ZrNbFe2Ir2Ga2 [P-4m2] / PBEsol+DMFT / electronic heat capacity coefficient γ 23.824 mJ/(mol K²)
Sc2InAlN4 [R-3m] / PET-OMAD-S (machine-learned potential) / entropy at 298.15 K 135.76 J/(mol K)
BaSrCaRuO6 [F-43m] / PBEsol+DMFT (remark: not the ground state) / electronic heat capacity coefficient γ 53.96 mJ/(mol K²)
AuSb2As [Pmm2] / DFT (r2SCAN) / energy above hull 40 meV/atom / cohesive energy 2.85 eV/atom / states at Fermi level 0.31 per eV per atom / unenhanced Sommerfeld coefficient 2.96 mJ/(mol K²) / density 8.92 g/cm³ / formation energy with spin-orbit coupling -0.005 eV/atom
Co8Pt [I4/mmm] / PBEsol+DMFT / electronic heat capacity coefficient γ 142.74 mJ/(mol K²)
Cs2UO2Cl4 [C2/m] / r²SCAN+rVV10 / vibrational entropy (50 K) 74.7 J/(mol K) / vibrational entropy (100 K) 162.9 J/(mol K) / vibrational entropy (200 K) 283.5 J/(mol K) / vibrational entropy (298 K) 362.7 J/(mol K) / vibrational entropy (600 K) 510.3 J/(mol K) / vibrational entropy (1000 K) 622.8 J/(mol K)
Fe2Al3 [I4/mmm] / PBEsol+DMFT / electronic heat capacity coefficient γ 17.765 mJ/(mol K²)
Tm5Ni2In4 [Pbam] / DFT (r2SCAN) / energy above hull 0.0 meV/atom / states at Fermi level 0.55 per eV per atom / unenhanced Sommerfeld coefficient 14.2 mJ/(mol K²) / density 9.67 g/cm³